Computed values

ordered In₁.₅Ga₀.₅F₃ (Fmmm), electrons by HSE06 + spin-orbit coupling => Seebeck coefficient (1e+18 cm⁻³ doping, 900 K) -683 μV K⁻¹, Seebeck coefficient (1e+19 cm⁻³ doping, 900 K) -485 μV K⁻¹, Seebeck coefficient (1e+20 cm⁻³ doping, 900 K) -290 μV K⁻¹, Seebeck coefficient (1e+21 cm⁻³ doping, 900 K) -110 μV K⁻¹
cubic ZnSe₂(110)/tetragonal CuGaTe₂(110) interface by r2SCAN+rVV10 => work of interfacial separation 0.600 J/m2, d_min (film–substrate) 2.45 Å, interfacial dipole shift -0.0790 eV